First-principles data

We ran r²SCAN+rVV10 on monoclinic C<sub>3</sub>H<sub>6</sub>N<sub>4</sub>O<sub>3</sub> (space group C2/c) and found that its average electron effective mass is 6.00 m0. We ran r²SCAN+rVV10 on monoclinic Rb2 S2 Se1 Sn2 (space group C2/m) and found that its average electron effective mass is 1.00 m0. We ran r2SCAN on rhombohedral Au1 Ca2 N1 (space group R-3m) and found that its average electron effective mass is 0.17 m0. We ran r²SCAN+rVV10 on C14H30N8O4Pt (space group P-1) and found that its average electron effective mass is 1.60 m0. We ran r2SCAN on RbLiSeF6 (space group P312) and found that its average electron effective mass is 1.80 m0. We ran r2SCAN on rhombohedral Be1 K3 Rb1 Sb2 (space group R3m) and found that its average electron effective mass is 0.28 m0. When Ca4TaNbN6 (space group C2) is calculated with optB88-vdW, the average electron effective mass is 0.36 m0. We ran r2SCAN on trigonal F6 Ir1 Pd1 (space group P-31c) and found that its average electron effective mass is 22.00 m0. When trigonal Ag2 F6 Sn1 (space group P-31m) is calculated with SG4, the average electron effective mass is 0.47 m0. When tetragonal Cs1 K1 Mg4 Na2 P4 (space group I4mm) is calculated with mBJ, the average electron effective mass is 0.37 m0. When tetragonal Al4 C1 N2 O1 (space group I-42m) is calculated with r2SCAN, the average electron effective mass is 0.42 m0. When triclinic C<sub>12</sub>H<sub>22</sub>N<sub>2</sub>O<sub>2</sub>S<sub>2</sub> (space group P-1) is calculated with r²SCAN+rVV10, the average electron effective mass is 8.20 m0. We ran r2SCAN on monoclinic Li2 Na3 O6 Re1 (space group C2/m) and found that its average electron effective mass is 2.30 m0. When PtTeCl2 (space group P21/m) is calculated with rev-vdW-DF2 (remark: doubtful: it relaxed to a cell whose proportions differ from the given one's by over 8%), the average electron effective mass is 0.45 m0. We ran r²SCAN+rVV10 on monoclinic Cl6 Cs3 Tl1 (space group P2<sub>1</sub>/c) and found that its average electron effective mass is 1.80 m0. We ran r2SCAN on monoclinic K1 Nb1 O6 Sc2 (space group C2/m) (remark: doubtful) and found that its average electron effective mass is 1.55 m0.